DFT results

With r2SCAN+rVV10, we obtain for a (110)-oriented surface of cubic tin telluride (SnTe) (Pm-3m, cubic) (terminated by SnTe over SnTe) a direction-averaged surface stress (tensile positive) of -0.2 N/m. With r2SCAN meta-GGA, we obtain for cubic iron manganese germanide (Fe2MnGe) (F-43m, cubic) an on-site magnetic moment m_Mn of 3.37 μ_B and an on-site magnetic moment m_Ge of -0.06 μ_B.